Calculated properties

According to LDA, Al<sub>3</sub>GaZn<sub>4</sub>Y<sub>2</sub> (P-4m2) has an electronic density of states near the Fermi level (within about 0.4 eV) of 0.250 states/eV per atom.
At the r²SCAN level, Nb2Te3O11 (P21212) shows a rate of change of the top mode's frequency with pressure of 5.0 cm-1/GPa, a Grüneisen parameter of the highest-frequency mode of 0.30, a smallest Gruneisen parameter of phonon modes at 50 cm-1 and above of -1.3 and a K of 56 GPa.
At the r2SCAN with HSE06 band edges level, V<sub>O</sub> in BeKPO<sub>4</sub> (Pna2<sub>1</sub>) (on the 4a site, fractional coordinates 0.01, 0.59, 0.01) (remark: further charges may be stable; From another starting structure this defect rearranged the whole cell, so a lower form exists, its energies are upper limits, and its levels may be wrong) shows a 0–0 transition energy for electron capture starting from charge state +1 of 4.38 eV, a relaxation energy E<sub>rel</sub> (electron capture, initial charge +1) of 2.11 eV, an average phonon energy ⟨ħω⟩ for electron trapping at a defect of charge +1 of 81 meV, a classical ΔE<sub>b</sub> for nonradiative electron capture at charge +1 of 0.61 eV, an emission peak energy for radiative electron capture in charge state +1 of 2.27 eV and an emission FWHM at room temperature for electron capture in charge state +1 of 1.01 eV.
According to r²SCAN, YAgO3 (Pbcm) has a bulk modulus B<sub>0</sub> of 120 GPa.